DFT results

Cu2HgSiSe2Te2 (Fmm2), (110) surface, 11.8 Å film
functional: r²SCAN
density of states within about 0.2 eV of the Fermi level: 0.605 states/eV per atom